A neutral Y vacancy in Y2LuScO6 (P-6m2) (30-atom cell, from the pure elements) was studied in DFT-HSE06 (remark: doubtful: it includes the strain energy of another functional's geometry), where its E_f equals 14.77 eV. amorphous Si21.7Al12.2Li2.9O63.2 was studied in r2SCAN+rVV10 (remark: a learned potential made the glass), where its mass density (ρ) equals 2.447 g/cm3, its elastic modulus (E) equals 83.353 GPa, its mean cation coordination number equals 4.089, its average bond length equals 1.707 Å and its ΔE_f equals -2.990 eV atom⁻¹. F_O in hexagonal dilithium peroxide (P63/mmc) was studied in DD-RSH-CAM (remark: further charges may be stable), where its (0/1−) thermodynamic transition level above the valence band edge equals 3.47 eV and its (0/1−) thermodynamic transition level below the conduction band edge equals 3.86 eV. PrPtF7 (P21/c) was studied in DFT-r2SCAN, where its K/G equals 1.76, its longitudinal wave speed c_L equals 3.76 km s⁻¹, its v_t equals 2.14 km s⁻¹, its average elastic wave velocity v_m equals 2.38 km s⁻¹, its T_D equals 284 K and its minimum lattice thermal conductivity κ_min equals 0.72 W/m·K. Within DFT-r2SCAN, CoRuP (P4/nmm) is found to have a ρλ product along the least favorable axis of 29.8 ×10⁻¹⁶ Ω m² and a current spin polarization of 38 %. La4ZrN5 (I4) was studied in DFT-r2SCAN, where its real part ε_1 of the complex permittivity for 633 nm light equals 6.5 and its imaginary dielectric function ε_2(633 nm) equals 2.2. HfCoZn2 (Pmmn) was studied in DFT-r2SCAN, where its mean atomic volume equals 14.6 Å3/atom. Within rVV10, hexagonal germanium monoselenide is found to have a lowest zone-center optical phonon frequency (negative if imaginary) of 21.46 cm^-1. YCu4In8 (I4/mmm) was studied in DFT-r2SCAN, where its 400–700 nm absorption cross section per volume of a sphere in water in the small-particle limit equals 8.6 μm²/μm³ and its 700–1350 nm absorption cross section per volume of a sphere in water in the small-particle limit equals 2.5 μm²/μm³. Within DFT-r2SCAN, Ca2NiN2 (C2/m) is found to have a V_zz at the Ni nucleus of -11.1 ×10²¹ V/m², a Ni quadrupolar asymmetry parameter η_Q of 0.68, a magnitude of C_Q(Ni) of 43.3 MHz and a highest-frequency Ni NQR line of 23.2 MHz. the CsVSe2 (110) surface (I-42d) was studied in r2SCAN+rVV10, where its electron work function equals 2.64 eV. P4132 Ta3Al2C(110) on Ama2 Sr2SnS4(010) was studied in r2SCAN+rVV10 (remark: this method failed a lab check: work of separation), where its interface separation energy equals 1.96 J/m². Within HSE06+D3, a sheet of Ag2TeI6 (P-31m) (4 layers) is found to have a cleavage energy of 0.13 J/m². In experiments on CaF2 (Fm-3m), the band gap is 11.6 eV (band edge from absorption shoulder above the 11.2 eV exciton peak, VUV optical spectroscopy). CaF2 (Fm-3m) was studied in HSE12s, where its calculated energy band gap equals 9.93 eV. Within PET-OMat-S (machine-learned potential), HfAuMn (I4mm) (on the lattice of HfPdMn) is found to have an incompressibility of 75 GPa. RbLaTiSe4 (P21/m) was studied in r2SCAN+rVV10 shifted to the HSE06 gap, where its refractive index along c* at a wavelength of 589 nm equals 2.52, its refractive index along the b axis at 589 nm equals 2.69 and its index of refraction along a at a wavelength of 589 nm equals 2.73. NbGe2 (I4/mmm) was studied in PET-OMat-S (machine-learned potential), where its lowest zone-center optical phonon frequency (negative if imaginary) equals 144.9 cm^-1. Within DFT-r2SCAN, neutral Sr_Ca in Sr2CaWN4 (Pmn21) (vs. pure elements, 32 atoms/cell) is found to have an E_f of 0.28 eV. Within DD-RSH-CAM, Nb_W in ordered W0.5Mo0.5TeSe (P-6m2) is found to have a (0/1−) thermodynamic transition level above the valence band edge of 0.07 eV and a (0/1−) thermodynamic transition level below the conduction band edge of 0.97 eV. Within r2SCAN+rVV10, C10H10N8Ni (P-1) is found to have a K/G of 2.64, a longitudinal wave speed c_L of 3.37 km s⁻¹, a v_t of 1.69 km s⁻¹, an average elastic wave velocity v_m of 1.90 km s⁻¹, a T_D of 260 K and a minimum lattice thermal conductivity κ_min of 0.80 W/m·K. Tl3Ca2TaS6 (C2/m) was studied in r2SCAN+rVV10, where its hull distance equals 29 meV/atom, its cohesive energy (E_coh) equals 4.52 eV atom⁻¹, its calculated density equals 6.06 g/cm3 and its heat of formation with spin-orbit effects included equals -1.288 eV atom⁻¹. MgCo2Al9 (P6/mmm) was studied in DFT-r2SCAN, where its unscreened Drude plasma frequency ħω_p equals 4.35 eV, its smallest principal Drude plasma energy ħω_p equals 3.92 eV, its energy of the lowest plasmon mode equals 16.06 eV, its solar absorptivity of the opaque material equals 40 %, its visible transmittance T_vis at a film thickness of 10 nm equals 13 % and its width of the energy range where the principal components of Re ε differ in sign equals 0.00 eV. Ta2AlC MAX phase (P63/mmc) (at p = 10 GPa) was studied in CHGNet 0.3.0 (machine-learned potential), where its mean atomic volume equals 13.7 Å3/atom. Pd12In3Bi (P4/mmm) was studied in DFT-r2SCAN, where its total DOS at the Fermi energy calculated with SOC equals 0.62 per eV per atom.